Calculated properties

| compound | space group | functional | remark | result |
|---|---|---|---|---|
| SnTe2S6 | C2/m, #12 | HSE06+SOC | - | undoped Seebeck coefficient at 600 K -480 μV K⁻¹; undoped Seebeck coefficient at 900 K -285 μV K⁻¹ |
| K2NaGaAs2 | Ibam, #72 | r2SCAN+SOC | - | undoped Seebeck coefficient at 900 K -643 μV K⁻¹ |
| Cd2SnGeAs4 | I-4, #82 | r2SCAN+SOC | The undoped crystal's own electrons and holes change the coefficient by 10 μV/K or more up to 10¹⁸ per cm³ at 300 K, up to 10¹⁹ at 600 K and up to 10²⁰ at 900 K, and the second set's often at heavier doping and lower temperature too. Those values, of which some even have their sign reversed, hang on the gap, and on giving electrons and holes the same relaxation time. r2SCAN usually makes a gap too narrow. HSE06 gives these bands a gap of 0.39 eV | undoped Seebeck coefficient at 300 K -87 μV K⁻¹; undoped Seebeck coefficient at 600 K -71 μV K⁻¹; undoped Seebeck coefficient at 900 K -64 μV K⁻¹ |
| CaRu2P2 | I4/mmm, #139 | r2SCAN+SOC | The undoped crystal's own electrons and holes change the coefficient by 10 μV/K or more up to 10²¹ per cm³ at 300 K, up to 10²¹ at 600 K and up to 10²¹ at 900 K, and the second set's often at heavier doping and lower temperature too. Those values, of which some even have their sign reversed, hang on the overlap, and on giving electrons and holes the same relaxation time. r2SCAN can close a real gap. HSE06 gives these bands no gap | undoped Seebeck coefficient at 300 K -1 μV K⁻¹; undoped Seebeck coefficient at 600 K -2 μV K⁻¹; undoped Seebeck coefficient at 900 K -2 μV K⁻¹ |